DFT results

When Cu₂SrSiS₃Se (space group P1, triclinic) is calculated with r2SCAN meta-GGA, the distance from Se to its farthest first-shell neighbor is 2.360 Å.